When interstitial As in monoclinic As2Se3 [P21/c] is calculated with a hydrogen-like model (on r2SCAN+rVV10's band mass) (remark: a hydrogen-like estimate), the defect's donor level by DD-RSH-CAM, below the conduction-band bottom is 0.08 eV. We ran the study of a defect in DD-RSH-CAM (with r2SCAN+rVV10's lattice and size correction) on Te vacancy in CdSiTe3 [I-42d] and found that its defect's donor level by DD-RSH-CAM, below the conduction-band bottom is 1.62 eV. When an Oᵢ center in 4H-ZnS is calculated with the study of a defect in DD-RSH-CAM (with r2SCAN's lattice and size correction), the defect's donor level by DD-RSH-CAM, below the conduction-band bottom is 3.38 eV, the defect's acceptor level by DD-RSH-CAM, above the valence-band top is 2.85 eV and the defect's deepest level by DD-RSH-CAM, from the nearer band edge is 1.27 eV.